DFT results

Task: estimate the r2SCAN result for Ca3YO4 (R-3m).
Answer: incompressibility 127 GPa

Q: What does r²SCAN+rVV10 give for LaYBi (I4/mmm)?
A: The density of states at the Fermi level with spin-orbit coupling is 0.78 per eV per atom.

Q: What does r2SCAN give for Heusler YCu2In (Fm-3m)?
A: The ΔE_f is -0.36 eV atom⁻¹.

Task: estimate the HSE06 result for Sc2VAsO8 (Amm2) (biaxially strained by +0.75% in the (001) plane).
Answer: longest O–neighbour distance in the first coordination sphere 1.764 angstrom and strain perpendicular to the (001) plane -0.752 %

Q: What does DD-RSH-CAM give for antimony on the germanium site in olivine magnesium orthogermanate?
A: The trap level E_t − E_v (0/+) is 5.35 eV, the donor ionization energy (0/+) is 2.27 eV, the acceptor ionization energy (-/0) is 6.11 eV and the trap depth E_c − E_t (-/0) is 1.51 eV.

Q: What does PBEsol give for catangasite (Ca3Ga3Si2TaO14)?
A: The lowest ω_opt(Γ) (< 0 if imaginary) is 39.34 cm^-1, the mean electronic dielectric constant ε_∞ is 3.553, the zero-frequency electronic refractive index (directional average) is 1.885 and the double refraction (n_e − n_o) is 0.082.

Q: What does r2SCAN give for Sr2Rh9B6 (P6/mmm)?
A: The unscreened Drude plasma frequency ħω_p is 4.30 eV, the smallest eigenvalue of the unscreened plasma frequency tensor is 3.55 eV, the lowest plasmon energy ħω_pl is 12.31 eV, the plasmonic quality factor −ε_1/ε_2 at 633 nm is 0.10, the solar-weighted absorptance of an optically thick sample is 48 % and the T_lum (film thickness 10 nm) is 32 %.

Task: estimate the HSE06 result for Ac2MnIrO8 (P-1).
Answer: largest sphere-integrated Mn moment magnitude 2.64 μB, largest sphere-integrated Ir moment magnitude 0.42 μB and largest sphere-integrated O moment magnitude 0.17 μB

Task: estimate the LDA result for Zr3Te2Se (R32) (remark: doubtful: it includes the strain energy of another functional's geometry).
Answer: alloy formation enthalpy from the P-6m2 parent compounds ZrTe and ZrSe 43.75 meV/atom

Task: estimate the r2SCAN result for WMo (P4/nmm).
Answer: incompressibility 297 GPa

Q: What does r²SCAN+rVV10 with HSE06 band edges give for a TiSi2(111) [Fddd] contact to monoclinic HfS3(001) (remark: this method failed a lab check: a barrier's change between two metals on one substrate)?
A: The barrier height Φ_Bn is 0.22 eV and the barrier height Φ_Bp is 1.72 eV.

Task: estimate the r2SCAN result for YPtZn2Ga (Imm2).
Answer: spectral width of the hyperbolic regime 0.00 eV and interband ε_2 averaged over 800–2500 nm 37